First-principles data

Calculations on Rb₂AgVBr₆ (C2/m) with hybrid DFT (HSE06) yield a largest sphere-integrated V moment magnitude of 1.85 μ_B.
With hybrid DFT (HSE06), we obtain for C₂₄H₄₀CoN₂Si₂ (P-1) a largest sphere-integrated Co moment magnitude of 0.89 μ_B.
With hybrid DFT (HSE06), we obtain for Ca3V2Si4O14 (C2/c) a largest sphere-integrated V moment magnitude of 1.47 μ_B.
With hybrid DFT (HSE06), we obtain for Mg₂MnAsO₆ (P1) a largest sphere-integrated Mn moment magnitude of 3.31 μ_B.
Calculations on HfTiCl6 (P-31c) with hybrid DFT (HSE06) yield a largest sphere-integrated Ti moment magnitude of 1.52 μ_B.
With hybrid DFT (HSE06), we obtain for Sr₅Ti₄MoO₁₅ (Cmmm) a largest sphere-integrated Mo moment magnitude of 0.95 μ_B.
With hybrid DFT (HSE06), we obtain for C₁₄H₂₈CoNa₂O₂₀ (P-1) a largest sphere-integrated Co moment magnitude of 2.63 μ_B.
With hybrid DFT (HSE06), we obtain for Na₃Ni₂PdO₆ (C2/m) a largest sphere-integrated Ni moment magnitude of 1.45 μ_B.
With hybrid DFT (HSE06), we obtain for CaPaNb₂O₈ (I-4) a largest sphere-integrated Pa moment magnitude of 0.82 μ_B.
With hybrid DFT (HSE06), we obtain for Ba₂CuSn₂F₁₄ (C2/c) a largest sphere-integrated Cu moment magnitude of 0.79 μ_B.
Calculations on RbCdPdF₆ (Imma) with hybrid DFT (HSE06) yield a largest sphere-integrated Pd moment magnitude of 0.62 μ_B.
Experimentally, FeBO3 (R-3c) has an ordered moment of 4.7 μB (for Fe, 77 K). Calculations on FeBO₃ (iron borate) (Pnma) with hybrid DFT (HSE06) yield a largest sphere-integrated Fe moment magnitude of 4.07 μ_B.
Calculations on SrPdVO₅ (P-1) with hybrid DFT (HSE06) yield a largest sphere-integrated Pd moment magnitude of 0.62 μ_B and a largest sphere-integrated O moment magnitude of 0.30 μ_B.
Calculations on LiMnCrF₆ (P-31c) with hybrid DFT (HSE06) yield a largest sphere-integrated Mn moment magnitude of 4.29 μ_B and a largest sphere-integrated Cr moment magnitude of 2.44 μ_B.
With hybrid DFT (HSE06), we obtain for YWO4 (C2) a largest sphere-integrated W moment magnitude of 0.79 μ_B.
Calculations on Ca₂LaMn₃O₉ (Pnma) with hybrid DFT (HSE06) yield a largest sphere-integrated Mn moment magnitude of 2.98 μ_B.